Computed values

We ran r²SCAN+rVV10 on Ba3LaN2Br (R3m) and found that its mass that the first step takes up as Mg is 5.5 %.